Crystal & Space group & System & Theory & Remark & Result \\
\hline
Sr2MnSnO6 & #87 & - & r2SCAN+rVV10 & doubtful & hole effective mass (harmonic mean over directions) 1.556 m₀ \\
Hf2NbSi2 & #127 & - & r2SCAN & - & V_zz(Hf) -8.95 ×10²¹ V/m²; η_Q(Hf) 0.40; modulus of the hafnium nuclear quadrupole coupling e²Qq/h 729 MHz; frequency of the uppermost Hf NQR line 154 MHz; V_zz(Nb) 1.36 ×10²¹ V/m²; η_Q(Nb) 0.00 \\
PbZnCoF6 & P-31c & - & r2SCAN+U & - & average Bader charge of Pb 1.66 e; average Bader charge of Zn 1.51 e; average Bader charge of Co 1.54 e; average Bader charge of F -0.79 e \\
Sr4Au5Ge2 & #10 & - & r2SCAN & - & n(Au 5d) per atom summed over filled states 9.8; Au 5d-band center vs. E_F (occupied states) -4.59 eV; n(Ge 4s) per atom summed over filled states 1.6; Ge 4s-band center vs. E_F (occupied states) -8.39 eV; n(Ge 4p) per atom summed over filled states 3.4; Ge 4p-band center vs. E_F (occupied states) -2.61 eV \\
RbPb2Cl5 & P21/c & - & LAK & - & cell volume per atom 29.4 Å³/atom \\
WFe2Ni2 & #12 & - & r2SCAN & - & modulus of the nickel nuclear quadrupole coupling e²Qq/h 6.53 MHz; frequency of the uppermost Ni NQR line 3.31 MHz \\
HfPd6Sn & #123 & - & r2SCAN & - & G-modulus 75.9 GPa; E 199 GPa; Poisson's coefficient ν 0.31; volumetric mass density 12.2 g/cc; bulk modulus of elasticity 178 GPa; A_U 0.26 \\
Y15Si9C & #186 & - & r2SCAN & - & Y 4d PDOS at E_F (states/eV/Y atom) 0.78; Si 3p PDOS at E_F (states/eV/Si atom) 0.12; C 2p PDOS at E_F (states/eV/C atom) 0.14 \\
Nb2IrPd2 & Immm & - & r2SCAN & - & Nb 4d PDOS at E_F (states/eV/Nb atom) 1.16; Ir 5d PDOS at E_F (states/eV/Ir atom) 0.53; Pd 4d PDOS at E_F (states/eV/Pd atom) 0.32 \\
TiN(100) deposited on KI(100) & - & - & r2SCAN+rVV10 & this method failed a lab check: work of separation & work of separation W_sep 0.349 J m-2 \\
LaSi2 on an InGaP2(001) substrate & - & - & r2SCAN with HSE06 band edges & this method failed a lab check: a barrier's change between two contacts on one III–V crystal; this method failed a lab check: a barrier's change between two nitrides or other such compounds on Si or Ge & electron barrier height 0.763 eV; hole barrier height 0.971 eV \\
Eu3Al2P4 & C2/c & (110) surface, ending in AlP over Eu & r2SCAN & - & surface energy σ 0.88 J m-2 \\
Y4N2Te2Se & #12 & conduction-band electrons & HSE06+SOC & - & max. power factor/τ (T = 300 K) 13 ×10¹⁰ W/(m K² s); max. power factor/τ (T = 600 K) 26 ×10¹⁰ W/(m K² s); max. power factor/τ (T = 900 K) 33 ×10¹⁰ W/(m K² s) \\
V12RhAl3 & #47 & - & r2SCAN & - & V_zz(Rh) -0.27 ×10²¹ V/m²; η_Q(Rh) 0.82 \\
Sc2TiTaN4 & P2/m & - & r2SCAN & - & Ta–N nearest-neighbor distance 2.16 Å; Ti–N nearest-neighbor distance 2.16 Å; Sc–N nearest-neighbor distance 2.22 Å \\
amorphous Zr57Ir26Ta17 & - & - & r2SCAN & a learned potential made the glass; not converged & absolute thermoelectric power at 300 K 1.4 μV K⁻¹ \\